First-principles data

rutile SnO2 in P42/mnm, Ga on Sn's site next to In on Sn's site
functional: r2SCAN
lowest obtained energy ΔE_min at 4.76 Å defect spacing and charge -2, measured from the closest-pair configuration: -0.10 eV

zinc-blende InP in F-43m, No. 216, substitutional O on the P site complexed with substitutional Cd on the In site
functional: r2SCAN
lowest obtained energy ΔE_min at 4.9 Å defect spacing and charge 0, measured from the closest-pair configuration: 0.49 eV

diamond (C), substitutional Sn complexed with substitutional Al
functional: r2SCAN
lowest obtained energy ΔE_min at 2.52 Å defect spacing and charge -1, measured from the closest-pair configuration: -2.07 eV
lowest obtained energy ΔE_min at 2.95 Å defect spacing and charge -1, measured from the closest-pair configuration: -2.21 eV
lowest obtained energy ΔE_min at 3.56 Å defect spacing and charge -1, measured from the closest-pair configuration: -1.76 eV

wurtzite ZnO in P63mc, Ag on Zn's site next to Si on Zn's site
functional: r2SCAN
lowest obtained energy ΔE_min at 4.56 Å defect spacing and charge +1, measured from the closest-pair configuration: 0.40 eV

m-ZrO2, substitutional Ga on the Zr site complexed with substitutional Al on the Zr site
functional: r2SCAN
lowest obtained energy ΔE_min at 4.56 Å defect spacing and charge -2, measured from the closest-pair configuration: 0.13 eV

β-Si3N4, substitutional Ti on the Si site complexed with substitutional B on the Si site
functional: r2SCAN
lowest obtained energy ΔE_min at 3.89 Å defect spacing and charge -1, measured from the closest-pair configuration: 0.18 eV

InGaZnO4 in P2/m, No. 10, vacancy on the Zn sublattice complexed with substitutional Mg on the Zn site, modeled as an ordered alloy
functional: r2SCAN
lowest obtained energy ΔE_min at 4.61 Å defect spacing and charge -2, measured from the closest-pair configuration: 0.04 eV
lowest obtained energy ΔE_min at 4.68 Å defect spacing and charge -2, measured from the closest-pair configuration: 0.06 eV

wurtzite GaN, substitutional In on the Ga site complexed with substitutional Be on the Ga site
functional: r2SCAN
lowest obtained energy ΔE_min at 4.5 Å defect spacing and charge -1, measured from the closest-pair configuration: 0.06 eV

cubic Sc2O3 in Ia-3, No. 206, vacancy on the O sublattice complexed with substitutional Mg on the Sc site
functional: r2SCAN
lowest obtained energy ΔE_min at 3.68 Å defect spacing and charge +1, measured from the closest-pair configuration: 0.62 eV
lowest obtained energy ΔE_min at 3.9 Å defect spacing and charge +1, measured from the closest-pair configuration: 0.58 eV
lowest obtained energy ΔE_min at 4.16 Å defect spacing and charge +1, measured from the closest-pair configuration: 0.65 eV
lowest obtained energy ΔE_min at 4.17 Å defect spacing and charge +1, measured from the closest-pair configuration: 0.64 eV
lowest obtained energy ΔE_min at 4.18 Å defect spacing and charge +1, measured from the closest-pair configuration: 0.60 eV
lowest obtained energy ΔE_min at 4.2 Å defect spacing and charge +1, measured from the closest-pair configuration: 0.58 eV